Simulation summary

| compound | symmetry | system | theory | remark | result |
|---|---|---|---|---|---|
| CsAsS2 | C2/m, no. 12 | - | r2SCAN+rVV10 | - | ΔEf -0.79 eV/atom |
| Ir4La2GeAs3 | P-4m2, no. 115 | neutral La vacancy (V_La), supercell of 30 atoms | r²SCAN | - | D(E) averaged from about 0.4 eV below to about 0.4 eV above EF 0.514 states/eV per atom |
| C2H7ClN4O4S | P-1, no. 2 | - | r2SCAN+rVV10 | - | Pugh's ratio B/G 2.48; P-wave velocity VP 3.83 km s⁻¹; S-wave velocity VS 1.96 km s⁻¹; vm 2.20 km s⁻¹; Debye temperature 302 K; minimum lattice thermal conductivity 0.92 W m-1 K-1 |
| La2MnCuAs2O2 | P-4m2 | at 300 K | r²SCAN | metallic, and in good metals electrons carry most of the heat; the lattice part leaves out scattering by electrons, so may be too high | κph 6.1 W m-1 K-1; isotope-pure lattice thermal conductivity (LTC) 6.1 W m-1 K-1; lattice thermal conductivity at a crystallite size of 100 nm 4.2 W m-1 K-1; phonon thermal diffusivity 3.0 mm²/s; ρc_v 2.02 MJ/(m³ K); anharmonic phonon linewidth as a percentage of phonon frequency (weighted by heat capacity) 1.9 |